{"formula": "ordered Mg0.5Zn0.5O", "sg": "Pmc2_1, no. 26", "case": "p-type transport", "xc": "PBEsol on HSE06 bands+SOC", "transport effective mass along the a axis at 300 K [m_0]": 1.6, "300 K effective mass for conductivity in the b direction [m_0]": 14, "conductivity effective mass along the c axis at 300 K [m_0]": 3.5}